Simulation summary

| Formula | Symmetry | Case | Method | Result |
|---|---|---|---|---|
| hexagonal HfNbNi6 | #187 | - | r2SCAN | elastic constant (C11) 360 GPa; elastic constant (C12) 150 GPa; elastic constant (C13) 136 GPa; elastic constant (C33) 382 GPa; elastic constant (C44) 65.2 GPa |
| (100) tetragonal Mg3Au2Sn surface | #123 | terminated by 2 Au (out of Au2Sn) over 3 Mg and, on the other side, terminated by Sn (out of Au2Sn) over 3 Mg | r2SCAN | mean surface energy 0.91 J/m²; mean tensile surface stress averaged over directions 0.8 N/m |